Calculated properties

Compound	Space group	Case	Method	Direction-averaged surface stress (tensile positive) [N/m]
(101)-oriented Rh2YB2C surface	I4/mmm	top layer half a layer of Y, then Rh	DFT-r2SCAN	1.8
(010)-oriented Zn3LaCa surface	Cmcm	top layer Ca, then Zn	DFT-r2SCAN	0.8
CaCu3O4	Pm-3n	(110) surface, ending in half a plane of CuO2 over Cu	DFT-r2SCAN	0.7
(10-11)-oriented NbSnSe2 surface	P6_3/mmc	top layer half a layer of Sn, then Se	DFT-r2SCAN	-0.2